Calculated properties

## Mg2Y6Ga3Si [I4mm, no. 107]
MACE-MPA-0 (machine-learned potential) results
unit-cell volume: 581.0 Å³
number of formula units Z: 2

## Tl2CdHfSe4 [I-42m, no. 121]
r²SCAN+rVV10 results
unit cell volume: 444.6 Å³
number of atoms in the cell: 16

## BaPtGa [P63/mmc, no. 194]
DFT (r2SCAN) results
unit cell volume (Z = 2): 160.6 Å³

## ZrCSi2Te8 [P3m1, no. 156]
PBE+D3(BJ) results
cell volume (12 atoms): 647.1 Å³

## Pb2ZnO2Br2 [C2/m, no. 12]
vdW-DF3-opt2 results
volume of the unit cell (14 atoms): 300.8 Å³

## Pb4MnSb6S14 [P21/c, no. 14]
DFT (r2SCAN) results
volume of the unit cell (50 atoms): 1264 Å³
volume per atom: 25.28 Å³

## AgCuZnGeTe4 [I-4, no. 82]
r²SCAN+rVV10 results
unit cell volume: 453.6 Å³
number of atoms in the cell: 16

## BAs (boron monoarsenide) [Fmm2, no. 42]
GFN1-xTB (tight binding) results
volume of the conventional unit cell: 140.7 Å³
number of formula units Z: 4
volume per atom: 17.59 Å³